DFT results

compound	space group	system	lab value	theory	remark	result
CuBiCl2F2	C2/c, #15	-	-	r2SCAN	-	calculated band gap 2.09 eV
BiZr6Sb	Pm-3, #200	-	-	r2SCAN	-	interband ε2 (3 eV) 11; interband ε2 (5 eV) 11
C17H10N5O8Se4	P-1, #2	at the lattice parameters of C17H10N5O8S4	-	HSE06+D3(BJ)	doubtful: the cell isn't fully relaxed	calculated band gap 1.30 eV
Ga4CuPdSc2	Amm2, #38	-	-	r2SCAN	-	nearest neighbours (Cu–Ga) 2.50 Å; nearest neighbours (Ga–Ga) 2.52 Å; nearest neighbours (Pd–Ga) 2.54 Å; nearest neighbours (Sc–Cu) 2.78 Å; nearest neighbours (Sc–Pd) 2.78 Å
C16H15BrN2O	P-1, #2	-	-	r²SCAN+rVV10	-	electrons per atom (filled shells, C 2p) 2.8; band centre from the valence band top (filled shells, C 2p) -5.33 eV; electrons per atom (filled shells, H 1s) 0.7; band centre from the valence band top (filled shells, H 1s) -5.90 eV; electrons per atom (filled shells, O 2p) 4.7; band centre from the valence band top (filled shells, O 2p) -3.48 eV
hexagonal La2O3	P-3m1	Al on La's site next to N on O's site	-	HSE06	the host may rearrange around Al_La–N_O(+7); Al_La–N_O(+7) may not be converged; shallow levels aren't counted	highest stable charge 7 e
TaRhTe4	Pmn21	-	-	r²SCAN+rVV10	-	resistivity times mean free path along worst axis 294 ×10⁻¹⁶ Ω m²
USr2K3O6	C2/m, #12	-	-	r²SCAN+U	-	energy above hull 0.0 meV/atom; density 4.92 g/cm³
Zr2Si	I4/mcm, #140	-	-	r2SCAN	-	resistivity times mean free path, ρλ (along c) 11.99 10⁻¹⁶ Ω m²
BaZn2F7	Cmmm	-	-	HSE06	-	calculated band gap 0.00 eV
orthorhombic Sb2Se3(100)/tetragonal AlInP2(100) [zincblende (110)] heterojunction	-	-	-	r²SCAN+rVV10 with HSE06 band edges	-	valence offset (film less substrate) -0.23 eV; conduction offset (film less substrate) -1.08 eV
BeZn4S5	I-4m2, #119	-	-	HSE06	-	calculated band gap 3.81 eV
Pt(001) in contact with polar orthorhombic hafnia-type HfO2(210)	-	-	Pt on HfO2: Schottky barrier for electrons 3.3 eV (film, from band gap minus valence band offset, XPS)	r²SCAN+rVV10 with HSE06 band edges	-	electron barrier 3.65 eV
ScIn2YO6	P1, #1	-	-	vdW-DF3-opt1	-	volume 13.2 Å³ per atom
WAcO4Br	C2/m, #12	-	-	r2SCAN	-	field gradient Vzz (Ac) 5.75 ×10²¹ V/m²; field gradient's asymmetry (Ac) 0.34; field gradient Vzz (W) 16.6 ×10²¹ V/m²; field gradient's asymmetry (W) 0.33; field gradient Vzz (Br) 6.07 ×10²¹ V/m²; field gradient's asymmetry (Br) 0.02
NbZr3C4	Pm-3m, #221	-	-	r2SCAN	-	work of adhesion to Cu(001) by r2SCAN 1.83 J/m²; wetting ratio with Cu(001) by r2SCAN 0.52
Na4OIBr	I4mm, #107	-	-	r²SCAN shifted to the HSE06 gap	-	onset of direct absorption at 1 per μm 3.61 eV; calculated onset above band gap 0.06 eV; onset of direct absorption at 10 per μm 5.29 eV; direct absorption at 589 nm 0.00 per μm; efficiency of an ideal solar cell 0.5 μm thick by direct absorption 0.8 %
Zr2Hf2Mg3	Cmmm, #65	-	-	r2SCAN	-	density 6.29 g/cm³
SnAu2BaSe3S	P1, #1	-	-	r²SCAN+rVV10 and r²SCAN	signs depend on the cell's orientation	piezoelectric strain coefficient (d31) 0.4 pC/N; piezoelectric strain coefficient (d32) -2.5 pC/N; piezoelectric strain coefficient (d33) 2.4 pC/N; piezoelectric strain coefficient (d34) -3.0 pC/N; piezoelectric strain coefficient (d35) -4.2 pC/N; piezoelectric strain coefficient (d36) -0.3 pC/N
Cu3NaO2	P2, #3	-	-	MACE-MPA-0 (machine-learned potential)	-	lowest optical phonon at the zone centre (negative if imaginary) 32.27 cm⁻¹
Eu2C3O9	C2, #5	-	-	r2SCAN	-	nearest neighbours (C–O) 1.27 Å; nearest neighbours (Eu–O) 2.40 Å
ReBaN3	C2/c, #15	-	-	HSE06	-	calculated least direct gap 2.92 eV; calculated band gap with spin-orbit coupling 2.74 eV; calculated least direct gap with spin-orbit coupling 2.87 eV
SrSb2F12	P-1	-	-	r²SCAN+rVV10	-	rms displacement at 298 K (Sr, a) 0.120 Å; rms displacement at 298 K (Sr, b) 0.125 Å; rms displacement at 298 K (Sr, c) 0.122 Å; rms displacement at 298 K (Sb, a) 0.100 Å; rms displacement at 298 K (Sb, b) 0.097 Å; rms displacement at 298 K (Sb, c) 0.100 Å
Ti3Mn3Te2O16	Cm, #8	-	-	r²SCAN+U	-	calculated band gap 0.61 eV
double perovskite NbInBa2O6	-	niobium vacancy	-	r²SCAN with HSE06 band edges	further charges may be stable	unpaired electrons (charge +3) 2; unpaired electrons (charge +2) 1; unpaired electrons (charge 0) 1; unpaired electrons (charge -1) 0.00; unpaired electrons (charge -5) 0.00
Sr2NiRh3As4	P-4m2	-	-	r2SCAN	-	width of hyperbolic range 0.00 eV; mean interband ε2 from 800 to 2500 nm 31
BiSc2Y2Te3	Cmmm, #65	-	-	PET-MAD-S 1.6 (machine-learned potential)	-	formation energy -1.31 eV per atom
Cr3CsO8	Pnma, #62	-	-	HSE06	-	calculated band gap 3.11 eV
CrLi2Cl4	C2/c, #15	-	-	r²SCAN+U	-	Neel temperature 6.1 K; mean field temperature 19 K; Curie Weiss temperature -15 K; magnon bandwidth 3.1 meV; fastest magnon speed 1.4 km/s; slowest magnon speed 0.22 km/s
BiSr2SbO6	C2/m, #12	-	-	r2SCAN	-	bulk modulus 135 GPa
CdZnTe2	Cm	at 300 K	-	r²SCAN+rVV10	-	frequency below which heat is carried (50%) 28 cm-1; frequency below which heat is carried (90%) 73 cm-1
Nb3Si2	P4/mbm, #127	under 10 GPa	-	vdW-DF3-opt1	doubtful: the average over energy may be far from the value at the Fermi level itself, and can even change the other way	density of states within about 0.2 eV of the Fermi level 0.685 states/eV per atom